Simulation summary

Formula & Symmetry & Method & Maximum altermagnetic spin splitting [eV] & Mean altermagnetic spin-splitting energy ⟨ΔE⟩ [eV] & Stabilization energy of the best altermagnetic state over the best non-altermagnetic state [meV per magnetic atom] \\
\hline
BaCo2O4 & I41/a & r²SCAN & 0.45 & 0.076 & 11.0 \\
indium vanadium iodide (InVI₃) & #161 & r²SCAN+U+rVV10 & 0.10 & 0.019 & 3.2 \\